Simulation summary

When Na2CuO2 (Cmc21) is calculated with r2SCAN, the magnetic moment is 0.00 μB/formula unit. When MnGe3S4 (Pmmm) is calculated with MS2 (remark: not the ground state), the net magnetic moment is 5.00 μB per formula unit.